First-principles data

DFT-r2SCAN predicts that rhombohedral Dy5Co2B6 (R-3m) has a formation energy per atom of -0.55 eV atom⁻¹.
DFT-r2SCAN predicts that the (001) surface of V2FeGe (Ama2) (ending in Ge over V and, on the other side, ending in Fe over V) has a γ_avg of 2.25 J/m2 and a mean direction-averaged surface stress (tensile positive) of 2.0 N/m.